Calculated properties

formula	space group	system	theory	result
Nb5GaSb2	I4/mcm	-	PBEsol	direction-averaged CLTE (PBEsol, full QHA, T = 300 K) 8.3 10⁻⁶/K; proportion of the positive thermal expansion contribution cancelled by negative-Grüneisen phonons at room temperature in PBEsol 0.0 %
RbInS2	I4/mcm	-	r²SCAN+rVV10	computed lowest direct bandgap 2.70 eV
ordered LiGa0.4Al0.6O2	P-1	-	r2SCAN	net spin moment 0.00 μ_B/atom
rock-salt HfN	-	Vac_N× center, N-rich case, periodic cell with 32 atoms	PBE	defect formation energy 3.12 eV